Calculated properties

r2SCAN+SOC predicts that monoclinic MgMnO6V2 (C2/c, monoclinic) has a spin-only magnetisation of 0.71 T.
GGA-PBEsol gives tetragonal AsIn3P2 (P-4m2, tetragonal) an atomic volume of 26 Å³ per atom.
PBEsol+DMFT at 600 K predicts that tetragonal MnNb15O11 (P4/mmm, tetragonal) (double counting: following, bands: pbesol, kelvin: 600) has a relative DMFT spectral weight of the magnetic ions at the poorer gap edge (taken as 0 for no gap or a gap set by a wide band) of 0.00 %.
HSE06 hybrid DFT predicts that ilmenite-type Cl3MnNa has a calculated electronic band gap of 5.4 eV.